- Sr2MgAu4Si3 (P-4m2, no. 115): DFT (r2SCAN) density of states at the Fermi level with spin-orbit coupling 0.42 per eV per atom